Task: estimate the PET-OMat-S (machine-learned potential) result for tetragonal Rb2SrCaAs2 (#115).
Answer: unit-cell volume 229.1 Å³ and number of atoms in the cell 6

Task: estimate the AM05 result for tetragonal Ti4NbVSi4 (#83).
Answer: unit-cell volume (Z = 1) 145.8 Å³ and volume per atom 14.58 Å³

Q: What does DFT (r2SCAN) give for rhombohedral Zr3Pt2C2 (#166)?
A: The unit-cell volume (hexagonal axes) is 325.9 Å³ and the number of formula units Z is 3.

Q: What does DFT (PBEsol) give for trigonal ordered Sn0.125Ge0.625Si0.25 (#156)?
A: The unit-cell volume is 186.7 Å³, the number of atoms in the cell is 8 and the volume per atom is 23.34 Å³.

Q: What does r²SCAN+rVV10 give for hexagonal In2SeS (#187)?
A: The unit-cell volume is 224.2 Å³ and the number of formula units Z is 2.

Q: What does DFT (r2SCAN) give for MnP2 (Pnnm)?
A: The unit-cell volume is 81.42 Å³ and the number of formula units Z is 2.

Q: What does DFT (r2SCAN) give for tetragonal Cd3SSe2 (#119)?
A: The unit-cell volume is 332.6 Å³ and the number of atoms in the cell is 12.

Task: estimate the vdW-DF2 result for PdAs (Cmc21).
Answer: unit-cell volume (Z = 12) 490.1 Å³